Computed values

Task: estimate the DFT-r2SCAN result for ordered Hf0.5Zr1.5CTe [P3m1].
Answer: elastic constant (C11) 258 GPa, elastic constant (C12) 76.9 GPa, elastic constant (C13) 87.6 GPa, elastic constant (C33) 278 GPa, elastic constant (C44) 112 GPa and elastic constant (C14) 0.3 GPa